formula, space group, method, result
BiTlS₂, R3m, WC, unit cell volume (hexagonal axes) 316.2 Å³; number of formula units Z 3; volume per atom 26.35 Å³
Cu8Co, I4/mmm, EAM (force field), cell volume (18 atoms) 221.3 Å³
Mg₆STe₃Se₂, C2/m, PET-OMat-S (machine-learned potential), unit-cell volume (24 atoms) 560.0 Å³; volume per atom 23.33 Å³
TeClF₅, P1, r²SCAN+D4, conventional cell volume (Z = 1) 122.9 Å³
Hf3NiZn2Al3, P-62m, r2SCAN, conventional cell volume (Z = 1) 146.4 Å³; volume per atom 16.27 Å³
CoCs₂O₃, C2/m, r²SCAN+U, volume of the unit cell 527.0 Å³; number of formula units Z 4
Mo2GaAlGe2, C2, r2SCAN, cell volume 179.9 Å³; number of formula units Z 2; volume per atom 14.99 Å³
1T-GeI₂, -, r²SCAN+rVV10, unit cell volume 106.5 Å³; number of formula units Z 1
Pb₄PdPtSr₂, Amm2, PBEsol, unit cell volume 416.7 Å³; number of atoms in the cell 16
Zn₂SrGeSi, I4mm, r2SCAN, volume of the conventional unit cell (10 atoms) 196.0 Å³
VCl₃, R-3, r²SCAN0, "conventional cell volume (hexagonal axes, Z = 6) 592.1 Å³"
SiGe₅P₈, Pm, SevenNet-0 (machine-learned potential), unit cell volume 324.6 Å³; number of formula units Z 1